Calculated properties

According to r2SCAN meta-GGA, monoclinic UNiLiSe₃ (space group #11) has a distance between the nearest nickel and selenium atoms of 2.38 angstrom, a distance between the nearest lithium and selenium atoms of 2.63 angstrom and a distance between the nearest uranium and selenium atoms of 2.83 angstrom.
At the r2SCAN+U level, monoclinic KGeWO₅ (space group #15) shows a distance between the nearest germanium and oxygen atoms of 1.76 angstrom, a distance between the nearest tungsten and oxygen atoms of 1.92 angstrom and a distance between the nearest potassium and oxygen atoms of 2.60 angstrom.
At the r2SCAN+rVV10 level, K2CuVS4 (space group Fddd) shows a distance between the nearest vanadium and sulfur atoms of 2.16 angstrom, a distance between the nearest copper and sulfur atoms of 2.28 angstrom and a distance between the nearest potassium and sulfur atoms of 3.25 angstrom.
According to r2SCAN+U+rVV10, Fr3Fe2Cl9 (space group P63/mmc) has a distance between the nearest iron and chlorine atoms of 2.29 angstrom and a distance between the nearest francium and chlorine atoms of 3.63 angstrom.
According to r2SCAN+U, trigonal NiCeTlF₆ (space group #163) has a distance between the nearest nickel and fluorine atoms of 2.02 angstrom, a distance between the nearest cerium and fluorine atoms of 2.32 angstrom and a distance between the nearest thallium and fluorine atoms of 2.79 angstrom.
According to r2SCAN meta-GGA, CaCoNi (space group Imma) has a smallest cobalt–cobalt separation d_min of 2.44 angstrom, a distance between the nearest cobalt and nickel atoms of 2.56 angstrom and a distance between the nearest calcium and nickel atoms of 2.91 angstrom.
According to r2SCAN meta-GGA, Hf2Pt2AlSb (space group I-42d) has a distance between the nearest hafnium and platinum atoms of 2.64 angstrom, a distance between the nearest platinum and aluminum atoms of 2.68 angstrom and a distance between the nearest platinum and antimony atoms of 2.75 angstrom.
According to r2SCAN+rVV10, 1T-silicon ditelluride has a distance between the nearest silicon and tellurium atoms of 2.71 angstrom.